Calculated properties

cubic Ni3Ir [Pm-3m] by r²SCAN -> unit cell volume (Z = 1) 46.60 Å³
rhombohedral In4Si3GeO14 [R-3m] by r²SCAN+D3(BJ)-ATM -> conventional cell volume (hexagonal axes) 642.2 Å³, number of formula units Z 3
tetragonal ordered Si0.5Ge0.5O2 [I-4] by SCAN+rVV10 -> unit cell volume (12 atoms) 177.7 Å³
tetragonal TaNbRu2 [P4/mmm] by PBE -> unit cell volume 64.32 Å³, number of formula units Z 1
tetragonal Mn3PtN [P-4m2] by LDA -> cell volume V 52.91 Å³, number of formula units Z 1
orthorhombic CsTa3TeSe3S2 [Amm2] by r²SCAN -> volume of the conventional unit cell (Z = 4) 1156 Å³, volume per atom 28.90 Å³
monoclinic GeNb2O6 [C2/c] by r²SCAN -> volume of the conventional unit cell 455.8 Å³, number of atoms in the cell 36, volume per atom 12.66 Å³
tetragonal ScPt5As [P4/mmm] by r²SCAN -> conventional cell volume (7 atoms) 113.5 Å³
orthorhombic LiAlSe2 (lithium aluminum selenide) [Pmc2_1] by HSE06 -> cell volume (8 atoms) 185.1 Å³
tetragonal Na3WO4 [I-42m] by PBEsol -> volume of the unit cell (Z = 2) 247.3 Å³
trigonal MgZnO2 [P3m1] by r²SCAN -> unit cell volume 47.29 Å³, number of formula units Z 1
gamma-titanium aluminide by PET-OMAD-S (machine-learned potential) -> unit cell volume (Z = 1) 31.55 Å³
cubic CaCd3F8 [Pm-3m] by WC -> volume of the unit cell 157.8 Å³, number of formula units Z 1
hexagonal NbPI [P-6m2] by optB88-vdW -> unit cell volume 159.3 Å³, number of formula units Z 2
orthorhombic Hf(CN2)2 (hafnium carbodiimide) [Pbcn] by r²SCAN -> unit cell volume (28 atoms) 452.2 Å³
KI [Fm-3m] by RPBE -> unit-cell volume (Z = 4) 402.4 Å³
monoclinic TaPtS4 [P2/m] by PBE+D3(BJ) -> unit-cell volume (Z = 1) 114.4 Å³
ZrTi3O8 [Cm] by PET-OMAD-S+D3(BJ) (machine-learned potential) -> cell volume 284.3 Å³, number of formula units Z 2, volume per atom 11.85 Å³
monoclinic NiPtOCl2 [C2/c] by r²SCAN -> conventional cell volume (20 atoms) 369.0 Å³, volume per atom 18.45 Å³
rhombohedral CaInAlO4 [R3m] by PBEsol -> cell volume V (hexagonal axes) 263.6 Å³, number of atoms in the cell 21
monoclinic Tl2Hg3Te4 [C2/c] by B3LYP (remark: it relaxed far from the starting structure) -> cell volume V (Z = 4) 1619 Å³
kyawthuite (bismuth antimonate) by r²SCAN -> unit-cell volume (Z = 4) 316.1 Å³
monoclinic AlTaO4 (aluminium tantalate) [C2/m] by PET-OMat-S+D3(BJ) (machine-learned potential) -> volume of the unit cell (24 atoms) 286.0 Å³, volume per atom 11.92 Å³
tetradymite-type Bi2Te2Se by GFN1-xTB (tight binding) -> volume of the unit cell (hexagonal axes) 427.4 Å³, number of formula units Z 3, volume per atom 28.50 Å³